Simulation summary

[r²SCAN] Cu2FeGa in P4/mmm: mean Bader basin volume V_Bader of Cu = 12.1 Å^3, mean Bader basin volume V_Bader of Fe = 11.7 Å^3, mean Bader basin volume V_Bader of Ga = 12.8 Å^3
[r²SCAN] Ga₃V₄ in I4/mmm: mean Bader basin volume V_Bader of V = 12.8 Å^3, mean Bader basin volume V_Bader of Ga = 16.7 Å^3
[r²SCAN] Sm2OSeF2 in P63/m: mean Bader basin volume V_Bader of Sm = 15.7 Å^3, mean Bader basin volume V_Bader of O = 12.4 Å^3, mean Bader basin volume V_Bader of Se = 30.8 Å^3, mean Bader basin volume V_Bader of F = 12.9 Å^3
[r2SCAN+rVV10] Na3Ca2YbBiSb2 in Amm2: mean Bader basin volume V_Bader of Na = 9.7 Å^3, mean Bader basin volume V_Bader of Ca = 17.1 Å^3, mean Bader basin volume V_Bader of Yb = 21.7 Å^3, mean Bader basin volume V_Bader of Bi = 60.9 Å^3, mean Bader basin volume V_Bader of Sb = 56.0 Å^3
[r2SCAN+U] Mn₇YO₁₂ in Im3̄: mean Bader basin volume V_Bader of Y = 12.3 Å^3, mean Bader basin volume V_Bader of Mn = 8.1 Å^3, mean Bader basin volume V_Bader of O = 11.3 Å^3
[r²SCAN] Zn₂Ba₃Ge₃ in Cmcm: mean Bader basin volume V_Bader of Ba = 28.2 Å^3, mean Bader basin volume V_Bader of Zn = 20.3 Å^3, mean Bader basin volume V_Bader of Ge = 30.9 Å^3
[r²SCAN] Sc₅Te in P4/mmm: mean Bader basin volume V_Bader of Sc = 19.9 Å^3, mean Bader basin volume V_Bader of Te = 35.4 Å^3
[r²SCAN] BiMg₅ in Pmmn: mean Bader basin volume V_Bader of Mg = 17.7 Å^3, mean Bader basin volume V_Bader of Bi = 53.9 Å^3
[r2SCAN+rVV10] Cs2KAuO2 in P42/mnm: mean Bader basin volume V_Bader of Cs = 34.9 Å^3, mean Bader basin volume V_Bader of K = 21.8 Å^3, mean Bader basin volume V_Bader of Au = 33.6 Å^3, mean Bader basin volume V_Bader of O = 16.1 Å^3
[r2SCAN+rVV10] MgYTlBr₆ in P3̄1c: mean Bader basin volume V_Bader of Tl = 32.8 Å^3, mean Bader basin volume V_Bader of Y = 14.8 Å^3, mean Bader basin volume V_Bader of Mg = 6.0 Å^3, mean Bader basin volume V_Bader of Br = 40.6 Å^3
[r²SCAN] FeVSc in Imma: mean Bader basin volume V_Bader of Sc = 11.6 Å^3, mean Bader basin volume V_Bader of V = 16.4 Å^3, mean Bader basin volume V_Bader of Fe = 19.6 Å^3
[r2SCAN+rVV10] Fr₈I₃Br₄ in C2/m: mean Bader basin volume V_Bader of Fr = 51.9 Å^3, mean Bader basin volume V_Bader of I = 62.0 Å^3, mean Bader basin volume V_Bader of Br = 51.5 Å^3
[r²SCAN] Ga₂ZnPt₂NiZr₃ in Amm2: mean Bader basin volume V_Bader of Zr = 13.5 Å^3, mean Bader basin volume V_Bader of Ni = 15.5 Å^3, mean Bader basin volume V_Bader of Pt = 24.2 Å^3, mean Bader basin volume V_Bader of Zn = 15.0 Å^3, mean Bader basin volume V_Bader of Ga = 16.0 Å^3
[r²SCAN] Pt₃Nb₅O in P6₃/mcm: mean Bader basin volume V_Bader of Nb = 13.2 Å^3, mean Bader basin volume V_Bader of Pt = 21.4 Å^3, mean Bader basin volume V_Bader of O = 9.5 Å^3
[r²SCAN] ZnCa in Cmcm: mean Bader basin volume V_Bader of Ca = 16.9 Å^3, mean Bader basin volume V_Bader of Zn = 35.4 Å^3
[r²SCAN] Al₃IrBa in Imma: mean Bader basin volume V_Bader of Ba = 26.9 Å^3, mean Bader basin volume V_Bader of Ir = 46.6 Å^3, mean Bader basin volume V_Bader of Al = 12.5 Å^3
[r²SCAN] Zn₂Pt₂Pd₃ in C2/m: mean Bader basin volume V_Bader of Pd = 15.1 Å^3, mean Bader basin volume V_Bader of Pt = 17.9 Å^3, mean Bader basin volume V_Bader of Zn = 10.5 Å^3
[r²SCAN] AlFeLa in C2/m: mean Bader basin volume V_Bader of La = 24.4 Å^3, mean Bader basin volume V_Bader of Fe = 21.0 Å^3, mean Bader basin volume V_Bader of Al = 20.1 Å^3
[r²SCAN] BaAg2SnF8 in P2/m: mean Bader basin volume V_Bader of Ag = 20.6 Å^3, mean Bader basin volume V_Bader of Ba = 24.6 Å^3, mean Bader basin volume V_Bader of Sn = 9.4 Å^3, mean Bader basin volume V_Bader of F = 14.5 Å^3
[r²SCAN] AlZn₁₆Sc₂ in R3m: mean Bader basin volume V_Bader of Sc = 12.9 Å^3, mean Bader basin volume V_Bader of Zn = 15.3 Å^3, mean Bader basin volume V_Bader of Al = 13.7 Å^3
[r2SCAN+rVV10] MnPS3 in R-3: mean Bader basin volume V_Bader of Mn = 11.6 Å^3, mean Bader basin volume V_Bader of P = 10.9 Å^3, mean Bader basin volume V_Bader of S = 26.4 Å^3
[r²SCAN] NiCo8S8 in Fm-3m: mean Bader basin volume V_Bader of Ni = 10.8 Å^3, mean Bader basin volume V_Bader of Co = 10.5 Å^3, mean Bader basin volume V_Bader of S = 17.7 Å^3
[r2SCAN+rVV10] RhLaCa in P3m1: mean Bader basin volume V_Bader of Ca = 20.6 Å^3, mean Bader basin volume V_Bader of La = 37.5 Å^3, mean Bader basin volume V_Bader of Rh = 37.2 Å^3
[r2SCAN+rVV10] Cu₃BaTe₃ in P6₃/m: mean Bader basin volume V_Bader of Ba = 25.1 Å^3, mean Bader basin volume V_Bader of Cu = 15.8 Å^3, mean Bader basin volume V_Bader of Te = 36.3 Å^3
[r²SCAN] Mo₅Ta₄Zr in P4/mmm: mean Bader basin volume V_Bader of Zr = 14.6 Å^3, mean Bader basin volume V_Bader of Ta = 15.6 Å^3, mean Bader basin volume V_Bader of Mo = 18.6 Å^3
[r2SCAN+rVV10] C₁₇H₁₁Cl₂CuN₃ in P1̄: mean Bader basin volume V_Bader of Cu = 10.8 Å^3, mean Bader basin volume V_Bader of C = 9.9 Å^3, mean Bader basin volume V_Bader of N = 12.4 Å^3, mean Bader basin volume V_Bader of H = 6.2 Å^3, mean Bader basin volume V_Bader of Cl = 33.3 Å^3
[r²SCAN] Ni₂Ca₂Si in Fdd2: mean Bader basin volume V_Bader of Ca = 14.2 Å^3, mean Bader basin volume V_Bader of Ni = 20.8 Å^3, mean Bader basin volume V_Bader of Si = 23.0 Å^3
[r2SCAN+rVV10] UPm₂Sr₃P₆ in C2/m: mean Bader basin volume V_Bader of Sr = 19.3 Å^3, mean Bader basin volume V_Bader of Pm = 19.4 Å^3, mean Bader basin volume V_Bader of U = 19.5 Å^3, mean Bader basin volume V_Bader of P = 32.8 Å^3
[r²SCAN] Co₅Mn₆Cr in Cmmm: mean Bader basin volume V_Bader of Cr = 11.7 Å^3, mean Bader basin volume V_Bader of Mn = 11.0 Å^3, mean Bader basin volume V_Bader of Co = 12.8 Å^3
[r²SCAN] Sr₃SiO₅ in I4/mcm: mean Bader basin volume V_Bader of Sr = 16.2 Å^3, mean Bader basin volume V_Bader of Si = 2.8 Å^3, mean Bader basin volume V_Bader of O = 15.2 Å^3
[r²SCAN] MoNb₂B₆ in P6/mmm: mean Bader basin volume V_Bader of Nb = 11.3 Å^3, mean Bader basin volume V_Bader of Mo = 12.1 Å^3, mean Bader basin volume V_Bader of B = 7.8 Å^3
[r²SCAN] BaSrGe3 in Cmmm: mean Bader basin volume V_Bader of Ba = 28.5 Å^3, mean Bader basin volume V_Bader of Sr = 22.8 Å^3, mean Bader basin volume V_Bader of Ge = 34.6 Å^3